DFT results

formula  symmetry  functional  highest LO frequency of the IR-active modes [cm-1]
triclinic Y6CoBr10  P-1, no. 2  r2SCAN+rVV10 and HSE06  279
La6IrO12  R-3  r2SCAN and HSE06  639
orthorhombic BaErCuS3  Cmcm, no. 63  r2SCAN meta-GGA  315
monoclinic MnFeP4O12  C2/c, no. 15  r2SCAN+U and HSE06  1358
Magnéli phase Ti8O15  -  r2SCAN+U and HSE06  842
orthorhombic ordered Cd0.5Zn0.5S  Pmc2_1, no. 26  r2SCAN meta-GGA  333
triclinic CaVP2O7  P-1, no. 2  r2SCAN+U and HSE06  1240
orthorhombic Bi3O4Br  Pnna, no. 52  r2SCAN meta-GGA  630
orthorhombic HgP2  Pna2_1, no. 33  r2SCAN meta-GGA  464
rhombohedral ordered Mg0.75Zn0.25O  R-3m, no. 166  r2SCAN meta-GGA  701
TlMnF4·H2O  C2/c  r2SCAN+U and HSE06  3605
monoclinic Ca5AgO6  C2/m, no. 12  r2SCAN and HSE06  538
hexagonal ordered Ba0.5Ca0.5As  P-6m2, no. 187  r2SCAN and r2SCAN+rVV10  237
triclinic ZnIn2SeS3  P1, no. 1  r2SCAN and r2SCAN+rVV10  347
monoclinic Cu2ZnSiSeS3  Cm, no. 8  r2SCAN meta-GGA  515
hexagonal Gd3MgAlS7  P6_3, no. 173  r2SCAN and HSE06  496